Simulation summary

Q: What does r2SCAN+rVV10 with HSE06 band edges give for a F-on-Se substitution (FSe) in orthorhombic Ag<sub>2</sub>SnSeS<sub>2</sub> (Cmc2<sub>1</sub>, No. 36)?
A: The zero-phonon line (ZPL) for hole capture at q = 0 is 0.57 eV, the Franck–Condon shift for hole capture at charge 0 is 0.19 eV, the average phonon energy for hole capture in charge state 0 is 13 meV, the lower limit on the Huang–Rhys factor for hole capture by a center of charge 0 is 14.4, the classical hole capture barrier from the configuration coordinate diagram (initial charge 0) is 0.18 eV and the photoluminescence peak energy for radiative recombination of a valence-band hole with the defect in charge state 0 is 0.37 eV.

Task: estimate the r2SCAN with HSE06 band edges result for the Zn vacancy (VZn) in cubic Zn<sub>4</sub>B<sub>6</sub>O<sub>13</sub> (I-43m, No. 217).
Answer: ZPL energy for electron capture by the -1 charge state 2.85 eV, relaxation energy for electron capture in charge state -1 1.45 eV, average phonon energy for electron capture in charge state -1 112 meV, lower-bound Huang-Rhys factor for capture of an electron by the defect with charge -1 12.9, classical activation energy for non-radiative electron capture by a centre of charge -1 0.34 eV and E<sub>em</sub> (radiative e⁻ capture, initial charge -1) 1.40 eV

Q: What does r2SCAN+rVV10 with HSE06 band edges give for a Hg-on-Te antisite (HgTe) in orthorhombic Hg<sub>2</sub>BeTe<sub>3</sub> (Cmc2<sub>1</sub>, No. 36) (site 4a at 0 0.37 0.84) (remark: further charges may be stable)?
A: The ZPL energy for electron capture by the +2 charge state is 0.63 eV, the relaxation energy for electron capture in charge state +2 is 0.58 eV, the average phonon energy for electron capture in charge state +2 is 15 meV, the lower-bound Huang-Rhys factor for capture of an electron by the defect with charge +2 is 38.5 and the classical activation energy for non-radiative electron capture by a centre of charge +2 is 0.00 eV.

Task: estimate the r2SCAN with HSE06 band edges result for an O self-interstitial (O<sub>i</sub>) in trigonal Na<sub>14</sub>Cd<sub>2</sub>O<sub>9</sub> (P-3, No. 147).
Answer: ZPL energy for electron capture by the +1 charge state 2.30 eV, relaxation energy for electron capture in charge state +1 0.49 eV, average phonon energy for electron capture in charge state +1 76 meV and E<sub>em</sub> (radiative e⁻ capture, initial charge +1) 1.80 eV

Q: What does r2SCAN with HSE06 band edges give for Cl on O's site in Sr2ZrO4 (Pbam) (site 4g at 0.21 0.05 0) (remark: further charges may be stable)?
A: The zero-phonon line (ZPL) for hole capture at q = 0 is 4.51 eV, the Franck–Condon shift for hole capture at charge 0 is 1.11 eV, the average phonon energy for hole capture in charge state 0 is 56 meV, the lower limit on the Huang–Rhys factor for hole capture by a center of charge 0 is 19.9, the classical hole capture barrier from the configuration coordinate diagram (initial charge 0) is 2.59 eV and the photoluminescence peak energy for radiative recombination of a valence-band hole with the defect in charge state 0 is 3.40 eV.

Task: estimate the r2SCAN with HSE06 band edges result for a Se-on-Zn antisite (SeZn) in rhombohedral ordered ZnSe<sub>0.8</sub>S<sub>0.2</sub> (R3m, No. 160) (site 3a at 0 0 0.6).
Answer: zero-phonon line (ZPL) for hole capture at q = -2 1.64 eV, Franck–Condon shift for hole capture at charge -2 0.75 eV, photoluminescence peak energy for radiative recombination of a valence-band hole with the defect in charge state -2 0.89 eV and spectral width of the emission at T = 300 K (h⁺ capture, initial q = -2) 0.47 eV

Q: What does r2SCAN with HSE06 band edges give for a N-on-S substitution (NS) in orthorhombic CoSbS (cobalt sulfoantimonide) (Pbca, No. 61)?
A: The ZPL energy for electron capture by the 0 charge state is 0.54 eV, the relaxation energy for electron capture in charge state 0 is 0.31 eV, the average phonon energy for electron capture in charge state 0 is 31 meV, the lower-bound Huang-Rhys factor for capture of an electron by the defect with charge 0 is 10.0 and the classical activation energy for non-radiative electron capture by a centre of charge 0 is 0.04 eV.

Task: estimate the r2SCAN+rVV10 with HSE06 band edges result for the B vacancy (VB) in rhombohedral boron monosulfide (remark: further charges may be stable).
Answer: zero-phonon line (ZPL) for hole capture at q = -2 2.57 eV, Franck–Condon shift for hole capture at charge -2 0.40 eV, average phonon energy for hole capture in charge state -2 40 meV, classical hole capture barrier from the configuration coordinate diagram (initial charge -2) 3.01 eV, photoluminescence peak energy for radiative recombination of a valence-band hole with the defect in charge state -2 2.18 eV and spectral width of the emission at T = 300 K (h⁺ capture, initial q = -2) 0.37 eV

Q: What does r2SCAN with HSE06 band edges give for the O vacancy (VO) in monoclinic HfAs<sub>8</sub>O<sub>18</sub> (C2/c, No. 15) (site 8f at 0.05 0.46 0.15) (remark: further charges may be stable; From another starting structure this defect rearranged the whole cell, so a lower form exists, its energies are upper limits, and its levels may be wrong)?
A: The ZPL energy for electron capture by the +2 charge state is 3.75 eV, the relaxation energy for electron capture in charge state +2 is 2.19 eV, the E<sub>em</sub> (radiative e⁻ capture, initial charge +2) is 1.56 eV and the 300 K emission peak width (FWHM) for capture of a CBM electron by the +2 charge state is 0.88 eV.

Task: estimate the r2SCAN with HSE06 band edges result for the O vacancy (Vac<sub>O</sub>) in tetragonal AlVO<sub>4</sub> (aluminium orthovanadate) (I-4, No. 82) (remark: further charges may be stable).
Answer: zero-phonon line (ZPL) for hole capture at q = 0 2.81 eV, Franck–Condon shift for hole capture at charge 0 1.67 eV, average phonon energy for hole capture in charge state 0 55 meV, classical hole capture barrier from the configuration coordinate diagram (initial charge 0) 0.20 eV, photoluminescence peak energy for radiative recombination of a valence-band hole with the defect in charge state 0 1.15 eV and spectral width of the emission at T = 300 K (h⁺ capture, initial q = 0) 0.81 eV

Task: estimate the r2SCAN+rVV10 with HSE06 band edges result for the As vacancy (VAs) in rhombohedral SrLaAsSe (R3m, No. 160) (remark: further charges may be stable).
Answer: ZPL energy for electron capture by the +3 charge state 1.11 eV, relaxation energy for electron capture in charge state +3 0.35 eV, average phonon energy for electron capture in charge state +3 16 meV, lower-bound Huang-Rhys factor for capture of an electron by the defect with charge +3 21.6, classical activation energy for non-radiative electron capture by a centre of charge +3 0.41 eV and E<sub>em</sub> (radiative e⁻ capture, initial charge +3) 0.76 eV

Q: What does r2SCAN+rVV10 with HSE06 band edges give for a Sb self-interstitial (Sb<sub>i</sub>) in monoclinic GeSb<sub>4</sub>S<sub>7</sub> (P2<sub>1</sub>/m, No. 11) (remark: further charges may be stable)?
A: The zero-phonon line (ZPL) for hole capture at q = -1 is 1.04 eV, the Franck–Condon shift for hole capture at charge -1 is 0.26 eV, the average phonon energy for hole capture in charge state -1 is 25 meV, the lower limit on the Huang–Rhys factor for hole capture by a center of charge -1 is 10.5, the classical hole capture barrier from the configuration coordinate diagram (initial charge -1) is 0.58 eV and the photoluminescence peak energy for radiative recombination of a valence-band hole with the defect in charge state -1 is 0.78 eV.

Task: estimate the r2SCAN with HSE06 band edges result for Ag on Cd's site in Na6CdCl8 (Fm-3m) (remark: further charges may be stable).
Answer: ZPL energy for electron capture by the 0 charge state 3.32 eV

Q: What does r2SCAN with HSE06 band edges give for an Al-on-Ti substitution (AlTi) in triclinic Cs<sub>3</sub>LiTi<sub>7</sub>O<sub>16</sub> (P1, No. 1) (site 1a at 0.2 0.1 0.62)?
A: The ZPL energy for electron capture by the 0 charge state is 3.51 eV, the relaxation energy for electron capture in charge state 0 is 1.37 eV, the average phonon energy for electron capture in charge state 0 is 58 meV, the lower-bound Huang-Rhys factor for capture of an electron by the defect with charge 0 is 23.8, the classical activation energy for non-radiative electron capture by a centre of charge 0 is 0.83 eV and the E<sub>em</sub> (radiative e⁻ capture, initial charge 0) is 2.14 eV.

Q: What does r2SCAN+rVV10 with HSE06 band edges give for an As self-interstitial (As<sub>i</sub>) in cubic ordered GaSb<sub>0.75</sub>As<sub>0.25</sub> (P-43m, No. 215)?
A: The ZPL energy for electron capture by the 0 charge state is 0.26 eV, the relaxation energy for electron capture in charge state 0 is 0.24 eV, the average phonon energy for electron capture in charge state 0 is 17 meV, the lower-bound Huang-Rhys factor for capture of an electron by the defect with charge 0 is 14.5 and the classical activation energy for non-radiative electron capture by a centre of charge 0 is 0.00 eV.

Task: estimate the r2SCAN+rVV10 with HSE06 band edges result for a Sn-on-S antisite (SnS) in orthorhombic stannous sulfide (Pnma, No. 62) (remark: further charges may be stable).
Answer: zero-phonon line (ZPL) for hole capture at q = -1 0.66 eV, Franck–Condon shift for hole capture at charge -1 0.22 eV, average phonon energy for hole capture in charge state -1 19 meV, lower limit on the Huang–Rhys factor for hole capture by a center of charge -1 11.5, classical hole capture barrier from the configuration coordinate diagram (initial charge -1) 0.22 eV and photoluminescence peak energy for radiative recombination of a valence-band hole with the defect in charge state -1 0.44 eV

Q: What does r2SCAN+rVV10 with HSE06 band edges give for a Se-on-W antisite (SeW) in hexagonal W<sub>2</sub>MoSe<sub>6</sub> (P-6m2, No. 187)?
A: The zero-phonon line (ZPL) for hole capture at q = -1 is 0.93 eV, the Franck–Condon shift for hole capture at charge -1 is 0.03 eV, the photoluminescence peak energy for radiative recombination of a valence-band hole with the defect in charge state -1 is 0.89 eV and the spectral width of the emission at T = 300 K (h⁺ capture, initial q = -1) is 0.10 eV.

Q: What does r2SCAN+rVV10 with HSE06 band edges give for a Ge-on-Si antisite (GeSi) in monoclinic GeSiSe<sub>3</sub> (C2/m, No. 12)?
A: The zero-phonon line (ZPL) for hole capture at q = -2 is 0.80 eV and the classical hole capture barrier from the configuration coordinate diagram (initial charge -2) is 0.09 eV.

Task: estimate the r2SCAN with HSE06 band edges result for the Se vacancy (VSe) in orthorhombic CdBeSe<sub>2</sub> (Pna2<sub>1</sub>, No. 33) (site 4a at 0.11 0.15 0.6).
Answer: zero-phonon line (ZPL) for hole capture at q = +1 1.46 eV, Franck–Condon shift for hole capture at charge +1 1.24 eV, average phonon energy for hole capture in charge state +1 12 meV, lower limit on the Huang–Rhys factor for hole capture by a center of charge +1 100.5 and classical hole capture barrier from the configuration coordinate diagram (initial charge +1) 0.01 eV

Q: What does r2SCAN with HSE06 band edges give for the Ca vacancy (VCa) in cubic CaIn<sub>2</sub>O<sub>4</sub> (calcium indium oxide) (Fd-3m, No. 227)?
A: The ZPL energy for electron capture by the -1 charge state is 1.62 eV, the relaxation energy for electron capture in charge state -1 is 0.97 eV, the average phonon energy for electron capture in charge state -1 is 50 meV, the lower-bound Huang-Rhys factor for capture of an electron by the defect with charge -1 is 19.5, the classical activation energy for non-radiative electron capture by a centre of charge -1 is 0.11 eV and the E<sub>em</sub> (radiative e⁻ capture, initial charge -1) is 0.65 eV.

Task: estimate the r2SCAN with HSE06 band edges result for a Mn-on-In substitution (MnIn) in monoclinic RbIn<sub>5</sub>S<sub>8</sub> (C2/m, No. 12) (site 4i at 0.15 0 0.42).
Answer: zero-phonon line (ZPL) for hole capture at q = -1 1.30 eV

Task: estimate the r2SCAN with HSE06 band edges result for interstitial H in berlinite (AlPO4) (P3121).
Answer: zero-phonon line (ZPL) for hole capture at q = -1 4.51 eV, Franck–Condon shift for hole capture at charge -1 2.29 eV, average phonon energy for hole capture in charge state -1 75 meV, lower limit on the Huang–Rhys factor for hole capture by a center of charge -1 30.7, classical hole capture barrier from the configuration coordinate diagram (initial charge -1) 0.54 eV and photoluminescence peak energy for radiative recombination of a valence-band hole with the defect in charge state -1 2.23 eV

Q: What does r2SCAN with HSE06 band edges give for a Pb-on-Bi substitution (PbBi) in rhombohedral Ba<sub>2</sub>BiSbO<sub>6</sub>?
A: The ZPL energy for electron capture by the 0 charge state is 1.93 eV, the relaxation energy for electron capture in charge state 0 is 0.65 eV, the average phonon energy for electron capture in charge state 0 is 68 meV, the lower-bound Huang-Rhys factor for capture of an electron by the defect with charge 0 is 9.6 and the E<sub>em</sub> (radiative e⁻ capture, initial charge 0) is 1.28 eV.

Q: What does r2SCAN with HSE06 band edges give for Co on Ge's site in K3Ge(OH)S3·H2O (P-1)?
A: The ZPL energy for electron capture by the 0 charge state is 2.46 eV, the relaxation energy for electron capture in charge state 0 is 0.57 eV, the average phonon energy for electron capture in charge state 0 is 90 meV, the classical activation energy for non-radiative electron capture by a centre of charge 0 is 1.58 eV and the E<sub>em</sub> (radiative e⁻ capture, initial charge 0) is 1.89 eV.

Task: estimate the r2SCAN with HSE06 band edges result for a F-on-O substitution (FO) in monoclinic aluminum orthoniobate (site 4i at 0.37 0 0.81) (remark: further charges may be stable).
Answer: zero-phonon line (ZPL) for hole capture at q = 0 3.61 eV, Franck–Condon shift for hole capture at charge 0 0.95 eV, average phonon energy for hole capture in charge state 0 87 meV, lower limit on the Huang–Rhys factor for hole capture by a center of charge 0 10.8, classical hole capture barrier from the configuration coordinate diagram (initial charge 0) 1.88 eV and photoluminescence peak energy for radiative recombination of a valence-band hole with the defect in charge state 0 2.67 eV

Q: What does r2SCAN+rVV10 with HSE06 band edges give for Rb vacancy in RbNaS (P4/nmm) (remark: further charges may be stable)?
A: The ZPL energy for electron capture by the 0 charge state is 2.70 eV, the relaxation energy for electron capture in charge state 0 is 0.56 eV, the average phonon energy for electron capture in charge state 0 is 23 meV, the lower-bound Huang-Rhys factor for capture of an electron by the defect with charge 0 is 24.7, the classical activation energy for non-radiative electron capture by a centre of charge 0 is 2.02 eV and the E<sub>em</sub> (radiative e⁻ capture, initial charge 0) is 2.13 eV.

Task: estimate the r2SCAN with HSE06 band edges result for the S vacancy (VS) in tetragonal BaPt<sub>2</sub>S<sub>3</sub> (P4<sub>1</sub>2<sub>1</sub>2, No. 92) (site 8b at 0.17 0.26 0.75) (remark: further charges may be stable).
Answer: ZPL energy for electron capture by the +1 charge state 1.72 eV, relaxation energy for electron capture in charge state +1 0.26 eV, average phonon energy for electron capture in charge state +1 32 meV, lower-bound Huang-Rhys factor for capture of an electron by the defect with charge +1 8.1, classical activation energy for non-radiative electron capture by a centre of charge +1 2.05 eV and E<sub>em</sub> (radiative e⁻ capture, initial charge +1) 1.46 eV

Q: What does r2SCAN with HSE06 band edges give for N on O's site in MgAl2O4 (Cmcm) (site 4a at 0 0 0) (remark: further charges may be stable)?
A: The ZPL energy for electron capture by the 0 charge state is 4.69 eV, the relaxation energy for electron capture in charge state 0 is 1.65 eV, the average phonon energy for electron capture in charge state 0 is 79 meV, the lower-bound Huang-Rhys factor for capture of an electron by the defect with charge 0 is 20.8 and the E<sub>em</sub> (radiative e⁻ capture, initial charge 0) is 3.03 eV.

Task: estimate the r2SCAN with HSE06 band edges result for a Ti self-interstitial (Ti<sub>i</sub>) in monoclinic PbTiO<sub>3</sub> (lead(II) titanate) (C2/c, No. 15) (remark: further charges may be stable).
Answer: zero-phonon line (ZPL) for hole capture at q = +3 2.49 eV, Franck–Condon shift for hole capture at charge +3 0.91 eV, average phonon energy for hole capture in charge state +3 66 meV, lower limit on the Huang–Rhys factor for hole capture by a center of charge +3 13.7, classical hole capture barrier from the configuration coordinate diagram (initial charge +3) 0.69 eV and photoluminescence peak energy for radiative recombination of a valence-band hole with the defect in charge state +3 1.58 eV

Task: estimate the r2SCAN with HSE06 band edges result for a N-on-O substitution (NO) in triclinic Tl<sub>2</sub>(IO<sub>3</sub>)<sub>3</sub> (P-1, No. 2) (site 2i at 0.47 0.62 0.81) (remark: further charges may be stable).
Answer: zero-phonon line (ZPL) for hole capture at q = -1 1.63 eV, Franck–Condon shift for hole capture at charge -1 0.81 eV, average phonon energy for hole capture in charge state -1 55 meV, classical hole capture barrier from the configuration coordinate diagram (initial charge -1) 0.21 eV, photoluminescence peak energy for radiative recombination of a valence-band hole with the defect in charge state -1 0.82 eV and spectral width of the emission at T = 300 K (h⁺ capture, initial q = -1) 0.56 eV

Q: What does r2SCAN with HSE06 band edges give for a Cl-on-O substitution (ClO) in orthorhombic BaTi<sub>4</sub>O<sub>9</sub> (BT4) (Pmmn, No. 59) (site 4e at 0.25 0.6 0.94) (remark: further charges may be stable)?
A: The zero-phonon line (ZPL) for hole capture at q = 0 is 3.83 eV, the Franck–Condon shift for hole capture at charge 0 is 0.73 eV, the average phonon energy for hole capture in charge state 0 is 83 meV, the lower limit on the Huang–Rhys factor for hole capture by a center of charge 0 is 8.8, the classical hole capture barrier from the configuration coordinate diagram (initial charge 0) is 3.28 eV and the photoluminescence peak energy for radiative recombination of a valence-band hole with the defect in charge state 0 is 3.10 eV.

Task: estimate the r2SCAN+rVV10 with HSE06 band edges result for the Mg vacancy (VMg) in zincblende magnesium selenide (remark: further charges may be stable).
Answer: ZPL energy for electron capture by the -1 charge state 1.35 eV, relaxation energy for electron capture in charge state -1 0.59 eV, average phonon energy for electron capture in charge state -1 31 meV, lower-bound Huang-Rhys factor for capture of an electron by the defect with charge -1 19.5, classical activation energy for non-radiative electron capture by a centre of charge -1 0.24 eV and E<sub>em</sub> (radiative e⁻ capture, initial charge -1) 0.76 eV